r2SCAN gives 57Fe Mössbauer spectroscopy of FeGeP₆ (C2/m) an isomer shift against α-iron (Fe) of 0.10 mm/s, a quadrupole splitting (Fe) of -0.38 mm/s, a field gradient Vzz (Fe) of -2.01 ×10²¹ V/m² and a field gradient's asymmetry (Fe) of 0.91.